Calculated properties

Compound & Space group & Method & Lattice thermal conductivity at 300 K by Slack's formula [W/(m K)] \\
\hline
Ba3HfSnSe4S3 & P63 & Slack's formula on r2SCAN+rVV10's elastic constants & 0.9 \\